{"formula": "Na4Al3Si3O12Cl (sodalite, P-43n, 46 atoms per cell)", "source": "measured", "unit cell volume [Å³]": 705}
{"formula": "NbCoSb (half-Heusler, F-43m, Z = 4, JCPDS reference card, X-ray diffraction)", "source": "measured", "unit cell volume [Å³]": 205.1}